DFT results

PET-MAD-S 1.6 (machine-learned potential) gives trigonal Sn₂Si in P3m1 a unit cell volume (6 atoms) of 179.8 Å³.
r2SCAN+rVV10 gives triclinic C₂₆H₁₀F₈ in P-1 a cell volume V of 451.9 Å³, a number of formula units Z of 1 and a volume per atom of 10.27 Å³.